Calculations on Fe3V2Zn (P4/mmm) with r2SCAN yield a resistivity times mean free path along worst axis of 41.4 ×10⁻¹⁶ Ω m². Calculations on As3Se4 (C2/m) with r2SCAN+rVV10 yield a resistivity times mean free path along worst axis of 74.3 ×10⁻¹⁶ Ω m². Calculations on Ca5InPd4 (P4/mmm) with r2SCAN yield a resistivity times mean free path along worst axis of 19.4 ×10⁻¹⁶ Ω m². Calculations on Ti3Bi2 (R-3m) with r2SCAN yield a resistivity times mean free path along worst axis of 62.3 ×10⁻¹⁶ Ω m². With r2SCAN, we obtain for MnSc3Te2Zr3 (P-62m) a resistivity times mean free path along worst axis of 50.3 ×10⁻¹⁶ Ω m² and a spin polarisation of current of 35 %. Calculations on V6Zn7 (R-3m) with r2SCAN yield a resistivity times mean free path along worst axis of 39.2 ×10⁻¹⁶ Ω m². Calculations on MgPt4Si3Y2 (P-4m2) with r2SCAN yield a resistivity times mean free path along worst axis of 29.4 ×10⁻¹⁶ Ω m². Calculations on AlIrZr4 (I422) with r2SCAN yield a resistivity times mean free path along worst axis of 42.3 ×10⁻¹⁶ Ω m². With r2SCAN, we obtain for AgCa2Sn (P4/mmm) a resistivity times mean free path along worst axis of 34.0 ×10⁻¹⁶ Ω m². With r2SCAN, we obtain for Rh3Y7 (P63mc) a resistivity times mean free path along worst axis of 71.3 ×10⁻¹⁶ Ω m² and a spin polarisation of current of -13 %. Calculations on AgBa2Cu (Pmc21) with r2SCAN yield a resistivity times mean free path along worst axis of 35.7 ×10⁻¹⁶ Ω m². Calculations on Pt2Sn4Sr3 (C2/m) with r2SCAN yield a resistivity times mean free path along worst axis of 41.9 ×10⁻¹⁶ Ω m².